Calculated properties

formula & symmetry & functional & result \\
\hline
uranyl molybdate & P2$_{1}$/c & r2SCAN+rVV10 & cell volume 497.9 Å³; number of formula units Z 4; volume per atom 15.56 Å³ \\
RbBa$_{2}$GaSe$_{4}$ & Pnma & r²SCAN & unit cell volume (Z = 4) 1025 Å³ \\
L11 PdAg & - & MS-B86bl & volume of the conventional unit cell (hexagonal axes) 96.00 Å³; number of formula units Z 3 \\
TlCuTe$_{2}$ & I$\bar{4}$2d & r2SCAN+rVV10 & cell volume (16 atoms) 493.6 Å³ \\
HfScAu$_{8}$Zn$_{2}$ & P$\bar{1}$ & r²SCAN & unit cell volume (Z = 1) 209.4 Å³ \\
Ti12C3ON2 & Cmm2 & MACE-MPA-0 (machine-learned potential) & volume of the unit cell (36 atoms) 455.3 Å³ \\
BaCu$_{10}$P$_{4}$ & C2/m & r²SCAN & cell volume V (60 atoms) 856.2 Å³; volume per atom 14.27 Å³ \\
BaRhIrGa$_{2}$ & I$\bar{4}$m2 & PBEsol & unit cell volume (Z = 2) 198.0 Å³; volume per atom 19.80 Å³ \\